Simulation summary

1. titanium fluoride TiF4 (Pnma, orthorhombic): r2SCAN+rVV10 elastic constant (C44) 12.5 GPa, elastic constant (C55) 10.5 GPa, elastic constant (C66) 19.3 GPa
2. Ti4Ni2In5 (P2/m): r2SCAN elastic constant (C46) 3.0 GPa
3. intermetallic Sr2Ir4Ga3Sn (P-4m2, tetragonal): r2SCAN elastic constant (C11) 167 GPa, elastic constant (C12) 79.6 GPa, elastic constant (C13) 104 GPa, elastic constant (C33) 171 GPa, elastic constant (C44) 41.1 GPa, elastic constant (C66) 44.1 GPa
4. Ga2SeS2 (Cc): r2SCAN elastic constant (C44) 24.2 GPa, elastic constant (C55) 24.6 GPa, elastic constant (C66) 21.2 GPa, elastic constant (C15) -3.5 GPa, elastic constant (C25) -0.3 GPa, elastic constant (C35) -5.0 GPa